## YSi₂(001) [I4₁/amd] deposited on CdS(101̄0) [P6₃mc]
r2SCAN+rVV10 results
remark: this method failed a lab check: work of separation
ideal work of separation (W_sep): 0.71 J/m2

## P63/mmc VP(10-10) on Cmcm FeAl6(001)
r2SCAN+rVV10 results
ideal work of separation (W_sep): 2.50 J/m2
shortest interatomic distance across the interface: 2.23 Å
contact potential difference Φ(VP) − Φ(FeAl₆): 0.68 eV

## HfIr₃(110) [Pm3̄m] deposited on La₂Zr₂O₇(110) [Fd3̄m]
r2SCAN+rVV10 results
remark: this method failed a lab check: work of separation
ideal work of separation (W_sep): 1.57 J/m2

## NiAl(110) [Pm3̄m] deposited on MgCN₂(112̄0) [R3̄m]
r2SCAN+rVV10 results
remark: this method failed a lab check: work of separation
ideal work of separation (W_sep): 0.66 J/m2

## Li₂S(111) [Fm3̄m] deposited on HfS₂(0001) [P3̄m1]
r2SCAN+rVV10 results
ideal work of separation (W_sep): 0.266 J/m2
shortest interatomic distance across the interface: 2.87 Å
interface dipole barrier: -0.385 eV

## P42/ncm AuI(001) on P4/nmm SrHBr(001)
r2SCAN+rVV10 results
ideal work of separation (W_sep): 0.23 J/m2
shortest interatomic distance across the interface: 3.98 Å
interface dipole barrier: -0.56 eV

## Cr₃C(010) [Pnma] deposited on Ti₅Si₃(101̄0) [P6₃/mcm]
r2SCAN+rVV10 results
ideal work of separation (W_sep): 5.12 J/m2
shortest interatomic distance across the interface: 2.27 Å
contact potential difference Φ(Cr₃C) − Φ(Ti₅Si₃): 0.738 eV

## P21/c La2Si2O7(011) on Fd-3m Si(100), fit 2
r2SCAN+rVV10 results
ideal work of separation (W_sep): 1.12 J/m2
shortest interatomic distance across the interface: 1.72 Å
interface dipole barrier: -3.51 eV

## Pm-3m ScAl3(100) on P21/m In6S7(101)
r2SCAN+rVV10 results
remark: this method failed a lab check: work of separation
ideal work of separation (W_sep): 1.26 J/m2

## PtTe(0001) [R3̄m] deposited on Ga₂AsP(100) [P4̄m2] [zincblende (110)]
r2SCAN+rVV10 results
remark: this method failed a lab check: work of separation
ideal work of separation (W_sep): 0.336 J/m2

## Fm-3m Au(100) on Fd-3m Ti2C(100)
r2SCAN+rVV10 results
ideal work of separation (W_sep): 2.73 J/m2
shortest interatomic distance across the interface: 2.52 Å
contact potential difference Φ(Au) − Φ(Ti₂C): 1.28 eV

## NbRu(110) [P4/mmm] deposited on SrAl₄O₇(001) [C2/c]
r2SCAN+rVV10 results
remark: this method failed a lab check: work of separation
ideal work of separation (W_sep): 2.21 J/m2

## Cr₃C₂(001) [Pnma] deposited on InSb(110) [F4̄3m]
r2SCAN+rVV10 results
remark: this method failed a lab check: work of separation
ideal work of separation (W_sep): 1.97 J/m2

## Re(0001) on MgO(001) (rock salt structure)
r2SCAN+rVV10 results
remark: this method failed a lab check: a work of adhesion's change between two substrates
separation work: 0.87 J/m2
adhesion work (no more than twice the surface energy of the metal): 0.87 J/m2
wetting angle θ: 137 deg

## Fm-3m LaTe(100) on P4/mmm CoPt(101), fit 2
r2SCAN+rVV10 results
ideal work of separation (W_sep): 2.20 J/m2
shortest interatomic distance across the interface: 2.74 Å
contact potential difference Φ(LaTe) − Φ(CoPt): -2.35 eV

## Hf(0001) bonded to NaCl(110)
r2SCAN+rVV10 results
remark: this method failed a lab check: a work of adhesion's change between two substrates
separation work: 0.74 J/m2
adhesion work (no more than twice the surface energy of the metal): 0.74 J/m2
wetting angle θ: 131 deg